| compound | symmetry | case | theory | remark | result |
|---|---|---|---|---|---|
| Cu2CdSiSeS3 | Cm | - | Boltzmann equation in r²SCAN | - | coherence fraction κ_C/(κ_P + κ_C) at 300 K from r2SCAN BTE calculations 2.72 %; max-to-min anisotropy ratio of the phonon thermal conductivity at 300 K from r²SCAN BTE calculations 1.52; 300 K lattice thermal conductivity (LTC) in the lowest-κ direction from r2SCAN Boltzmann transport calculations 2.92 W/(m·K); r2SCAN BTE mode-averaged phonon linewidth normalized by frequency at 300 K 3.27 %; directionally averaged lattice thermal conductivity κ_L at 300 K from the r2SCAN phonon BTE 3.88 W/(m·K) |
| (11-20)-oriented rhombohedral NdOF surface | - | 5.9 Å slab | PBEsol | doubtful: the run may have ended in a false, metastable or unconverged electronic or spin state | calculated E_g 0.3 eV |